DFT results

formula	space group	method	result
Na2Nb3Tc3Te6	P-6	DFT-r2SCAN	unit cell volume (14 atoms) 355.5 Å³
Ti2Ni2Zn3	C2/m	DFT-r2SCAN	cell volume V (Z = 2) 191.4 Å³; volume per atom 13.67 Å³
TiWTa4Al18	Cmmm	EAM (force field)	unit-cell volume (48 atoms) 830.3 Å³
K2NiF4-type Ca2SiO4	I4/mmm	rigid-ion Morse (force field)	unit cell volume (14 atoms) 154.0 Å³